First-principles data

## tetragonal Ca5InSi2 in I4/mcm
DFT (r2SCAN) results
net magnetization: 0.00 μ_B/atom

## monoclinic Fe5Ni5Ir2 in C2/m
DFT (r2SCAN) results
net magnetization: 1.65 μ_B/atom

## Nd3NiTe in P21/m
DFT (r2SCAN) results
remark: 4f moments left out
net magnetization: 0.00 μ_B/atom

## LiGd2RuO6 in P21/c
DFT (r2SCAN) results
net magnetization: 0.00 μ_B/atom

## monoclinic Cs4FeWO8 in P21/m
r²SCAN+U results
remark: the magnetic order is undecided
net magnetization: 0.00 μ_B/atom

## rhombohedral Gd6WO12 in R-3
DFT (r2SCAN) results
net magnetization: 0.00 μ_B/atom

## dwornikite (NiSO4·H2O)
r²SCAN+U results
net magnetization: 0.00 μ_B/atom

## cubic InTa3N6 in Ia-3
DFT (r2SCAN) results
net magnetization: 0.00 μ_B/atom

## monoclinic Fr2Am3O6 in C2/m
DFT (r2SCAN) results
net magnetization: 1.55 μ_B/atom

## cubic NaPd2Pb in Fm-3m
r²SCAN+rVV10 results
net magnetization: 0.00 μ_B/atom

## trigonal Ca4Pd3C12 in P-3m1
DFT (r2SCAN) results
net magnetization: 0.00 μ_B/atom

## tetragonal GdPd2Si2 in I4/mmm
DFT (r2SCAN) results
net magnetization: 0.00 μ_B/atom

## triclinic C6H9ClCuN2O4 in P-1
r²SCAN+rVV10 results
net magnetization: 0.00 μ_B/atom

## hexagonal VTe2 in P63mc, at 0.5 GPa
rev-vdW-DF2+SOC results
remark: doubtful
net magnetization: 0.26 μ_B/atom

## tetragonal EuZnSbF in P4/nmm, +2.25% shear strain between [001] and [100]
PBEsol+SOC results
net magnetization: 1.72 μ_B/atom

## tetragonal TaMnPt14 in P4/mmm
DFT (r2SCAN) results
net magnetization: 0.00 μ_B/atom

## monoclinic Ag3NiCl8 in C2/m
r²SCAN+U+rVV10 results
net magnetization: 0.00 μ_B/atom

## Rb2HgU3S8 in Cm
r²SCAN+rVV10 results
net magnetization: 0.29 μ_B/atom

## cubic BaSrInSbO6 in F-43m
DFT (r2SCAN) results
net magnetization: 0.00 μ_B/atom

## tetragonal YUBi2 in P4/mmm
PBEsol+SOC results
net magnetization: 0.56 μ_B/atom

## rhombohedral Zn4Se3S in R3m
DFT (r2SCAN) results
net magnetization: 0.00 μ_B/atom

## orthorhombic Hg2CdTe2Se in Cmc21
DFT (r2SCAN) results
net magnetization: 0.00 μ_B/atom

## rhombohedral LaY2Ni9 in R-3m
DFT (r2SCAN) results
net magnetization: 0.14 μ_B/atom

## rhombohedral MnTe2 in R-3m, -2.4% biaxial strain in the (0001) plane
r²SCAN+rVV10 results
net magnetization: 1.05 μ_B/atom

## Co6Al in R-3, at 1.5 GPa
DFT (r2SCAN) results
net magnetization: 1.56 μ_B/atom

## triclinic V2Pd13 in P-1
DFT (r2SCAN) results
net magnetization: 0.00 μ_B/atom

## cubic NaLi4Ag3F12 in Im-3
DFT (r2SCAN) results
net magnetization: 0.10 μ_B/atom

## tetragonal TiCoNiCu in P4mm
OFR2 results
net magnetization: 0.10 μ_B/atom

## monoclinic Y6NiPd2 in P21/c
DFT (r2SCAN) results
net magnetization: 0.10 μ_B/atom

## rhombohedral BaMnF6 in R-3
r²SCAN+U results
net magnetization: 0.38 μ_B/atom

## tetragonal Li2AgAsS4 in I-4
DFT (r2SCAN) results
net magnetization: 0.00 μ_B/atom

## cubic RhCo7 in Fm-3m, +4.5% biaxial strain in the (001) plane, other dimensions held
DFT-PBEsol results
net magnetization: 1.60 μ_B/atom